- Au2O3 in No. 43: r2SCAN constant-volume heat capacity at 50 K 21.0 J/(mol K), constant-volume heat capacity at 100 K 43.5 J/(mol K), constant-volume heat capacity at 200 K 75.0 J/(mol K), constant-volume heat capacity at 298 K 95.0 J/(mol K), constant-volume heat capacity at 600 K 115.5 J/(mol K), constant-volume heat capacity at 1000 K 121.0 J/(mol K) [measured: heat capacity = 114 J/(mol K) (298 K)]
- CaHfS3 in Pnma: r2SCAN constant-volume heat capacity at 50 K 30.5 J/(mol K), constant-volume heat capacity at 100 K 70.5 J/(mol K), constant-volume heat capacity at 200 K 104.0 J/(mol K), constant-volume heat capacity at 298 K 114.5 J/(mol K), constant-volume heat capacity at 600 K 122.0 J/(mol K), constant-volume heat capacity at 1000 K 123.5 J/(mol K)